{"compound": "Ba2YAlTe5", "space_group": "Cmc21", "method": "HSE06 with spin-orbit coupling where it matters, at 300 K", "density-of-states mass of the holes in HSE06 [mₑ]": 0.52}
{"compound": "rock-salt SnTe", "space_group": "Fm-3m", "method": "HSE06 with spin-orbit coupling where it matters, at 300 K", "density-of-states mass of the holes in HSE06 [mₑ]": 0.11}
{"compound": "CuLuSrS₃", "space_group": "Cmcm", "method": "HSE06 with spin-orbit coupling where it matters, at 300 K", "density-of-states mass of the holes in HSE06 [mₑ]": 1.12}